Calculated properties

[r2SCAN meta-GGA] orthorhombic NaO3 (sodium ozonide) (Imm2, No. 44): modulus of rigidity = 12.2 GPa, tensile modulus = 32.1 GPa, transverse contraction ratio = 0.32, calculated density = 2.28 g cm⁻³, bulk modulus = 26.5 GPa, Ranganathan–Ostoja-Starzewski anisotropy index = 1.1
[r2SCAN meta-GGA] cubic TaRuBe4 (F-43m, No. 216): modulus of rigidity = 152 GPa, tensile modulus = 365 GPa
[r2SCAN meta-GGA] tetragonal FeNi5Zn2 (I4/mmm, No. 139): modulus of rigidity = 85.6 GPa, tensile modulus = 223 GPa, transverse contraction ratio = 0.30, calculated density = 8.86 g cm⁻³, bulk modulus = 185 GPa, Ranganathan–Ostoja-Starzewski anisotropy index = 1.5
[r2SCAN meta-GGA] orthorhombic CaYCo (Cmcm, No. 63): modulus of rigidity = 19.7 GPa, tensile modulus = 49.2 GPa, transverse contraction ratio = 0.25, calculated density = 3.66 g cm⁻³, bulk modulus = 30.5 GPa, Ranganathan–Ostoja-Starzewski anisotropy index = 1.1